Task: estimate the HSE06 result for Cs2PtBr2F4 (I4/mmm).
Answer: calculated minimum direct band gap 2.67 eV, calculated Eg^SOC 2.49 eV and calculated direct band gap with SOC 2.49 eV

Task: estimate the r²SCAN+rVV10 result for glassy Si0.8Ca0.2O0.83N0.65 (remark: a learned potential made the glass).
Answer: minimum thermal conductivity κ_min at 300 K from the Cahill model 1.3 W/m-K, high-temperature k_min from the Cahill model 1.6 W/m-K, P-wave velocity VP 7.50 km s⁻¹ and transverse sound velocity 4.27 km s⁻¹

Q: What does r²SCAN+rVV10 give for a film of yttrium orthoaluminate (001) on rhodium(110) (remark: this method missed its lab check)?
A: The film k-value (static, out-of-plane) is 17.4.

Q: What does HISS give for ZrMoAl6 (P4/mmm)?
A: The D(E) averaged from about 0.2 eV below to about 0.2 eV above EF is 0.143 states/eV per atom.

Task: estimate the r²SCAN shifted to the HSE06 gap result for rhombohedral Cm6TeO12 (R-3).
Answer: RI (long-wavelength limit) 2.08, ion-clamped dielectric constant 4.32, RI at 589 nm 2.13, Δn(λ → ∞) 0.004, 589 nm birefringence 0.005 and Abbe value 30

Q: What does HSE06 give for orthorhombic Cs6Ni5F16 (Cmce)?
A: The calculated band gap Eg is 6.20 eV.

Q: What does r2SCAN give for MgIrIn4 (Pmma)?
A: The ΔEf is -0.23 eV/atom.

Q: What does r2SCAN give for hexagonal Zr4GaAsN2 (P-6m2)?
A: The electron occupation of the 4s subshell per arsenic atom is 1.5, the occupied As 4s band center relative to the Fermi level is -11.52 eV, the electron occupation of the 4p subshell per arsenic atom is 3.7, the occupied As 4p band center relative to the Fermi level is -3.43 eV, the electron occupation of the 2p subshell per nitrogen atom is 4.1 and the occupied N 2p band center relative to the Fermi level is -5.31 eV.

Task: estimate the r²SCAN with HSE06 band edges result for TiSi on Si(001), with segregated Zn (remark: this method failed its lab check).
Answer: n-type Schottky barrier 0.50 eV and p-type Schottky barrier 0.61 eV

Task: estimate the HSE06 result for the (011) surface of AgMgNiF6 (C2/c) (ending in F over 2 F, from the bulk band edges).
Answer: surface ionization potential (IP) 8.64 eV

Task: estimate the r²SCAN+rVV10 shifted to the HSE06 gap result for orthorhombic CsNaVSe3 (Cmcm).
Answer: calculated absorption onset relative to the band gap 0.02 eV, direct absorption onset at α = 10 μm⁻¹ 1.61 eV, direct absorption coefficient at 589 nm 13 per μm and ideal PCE at 0.5 μm absorber thickness (direct transitions only) 31.3 %

Q: What does r²SCAN+rVV10 give for monoclinic BiCuF6 (C2/m)?
A: The E above hull is 80 meV per atom, the cohesive energy Ec is 3.60 eV/atom, the D_calc is 6.54 g/cc and the formation energy with SOC is -2.028 eV/atom.

Task: estimate the MEAM (force field) result for MnFe2 (Cmcm).
Answer: Hill shear modulus 42.02 GPa, aggregate Young's modulus Y (VRH) 115.3 GPa, ν (Hill average) 0.372, polycrystalline longitudinal sound velocity 5.162 km s⁻¹, S-wave velocity of the polycrystalline material 2.334 km s⁻¹ and θD from the mean sound velocity 342.6 K

Q: What does r²SCAN+rVV10 give for triclinic C14H13NO5 (P-1)?
A: The ΔEf is -0.20 eV/atom.

Task: estimate the PBEsol result for tetragonal V3Pt4 (I4/mmm).
Answer: D(E) averaged from about 0.2 eV below to about 0.2 eV above EF 1.032 states/eV per atom

Q: What does r²SCAN with HSE06 band edges give for aluminum nitride (0001) covered by ScCo (remark: this method failed its lab check)?
A: The n-type Schottky barrier is 2.51 eV and the p-type Schottky barrier is 3.10 eV.